Compound, Symmetry, Case, Method, Remark, Result
MgScZnSn, F-43m, -, PET-OMAD-S (machine-learned potential), without LO-TO splitting, ω_max(Γ) 210 cm-1
FrCeZnTe3, Cmcm, -, r2SCAN+rVV10, -, convex hull distance ΔE_hull 0.0 meV per atom; theoretical density 5.84 g/cm3; formation energy E_f calculated with spin–orbit coupling (SOC) -1.281 eV atom⁻¹
AgGaSiS4, I-4, -, r²SCAN, -, bulk modulus K 44 GPa
Sr5Ti2N6, C2/c, Ti vacancy, r2SCAN with HSE06 band edges, further charges may be stable, transition level ε(2+/-) measured from the VBM 1.55 eV; transition level ε(2+/-) measured down from the CBM 1.04 eV; transition level ε(-/2-) measured from the VBM 2.25 eV; transition level ε(-/2-) measured down from the CBM 0.34 eV; transition level ε(2-/4-) measured from the VBM 2.40 eV; transition level ε(2-/4-) measured down from the CBM 0.19 eV
TlLuMnSe3, Cmcm, -, r2SCAN+rVV10, -, m*_DOS (electrons) 3.4 m_0; effective density of states for electrons at T = 300 K 1.6e+20 per cm³; E(next same-spin CB) − E(lowest CB) 0.00 eV; m_h* 1.0 m_0; hole density-of-states effective mass 2.1 m_0; N_v at 300 K 7.8e+19 per cm³
PaOCl, R-3m, -, r2SCAN+rVV10, -, ⟨q_Bader⟩(Pa) 2.13 e; ⟨q_Bader⟩(O) -1.39 e; ⟨q_Bader⟩(Cl) -0.72 e
V3AlC2, P63/mmc, -, r²SCAN, -, plasma frequency along the a axis 4.0 eV; c-axis plasma frequency 2.0 eV
Y4SiSe3, Cmmm, -, r²SCAN, -, DOS(E_F) 0.34 per eV per atom
LiZn(CO3)(OH), Pmn21, -, r²SCAN, -, stiffness coefficient c11 78.9 GPa; stiffness coefficient c12 29.7 GPa; stiffness coefficient c13 35.5 GPa; stiffness coefficient c22 134 GPa; stiffness coefficient c23 56.0 GPa; stiffness coefficient c33 120 GPa
PbBeF4, Pnma, -, HSE06, -, theoretical minimum direct band gap 6.72 eV; theoretical E_gap with SO coupling 6.28 eV; theoretical SOC-corrected minimum direct gap 6.28 eV
leiteite ZnAs2O4, -, electrons in the conduction band, r2SCAN with spin–orbit coupling, -, Seebeck coefficient S at T = 900 K and doping concentration 1e+18 cm⁻³ -736 uV/K; Seebeck coefficient S at T = 900 K and doping concentration 1e+19 cm⁻³ -538 uV/K; Seebeck coefficient S at T = 900 K and doping concentration 1e+20 cm⁻³ -341 uV/K; Seebeck coefficient S at T = 900 K and doping concentration 1e+21 cm⁻³ -158 uV/K
orthorhombic TaNi3(100) with an orthorhombic PtSi(101) overlayer, -, -, r2SCAN+rVV10, -, work of separation (WoS) 3.98 J m⁻²; minimum interfacial distance 2.31 Å; contact potential difference Φ(PtSi) − Φ(TaNi3) 0.0912 eV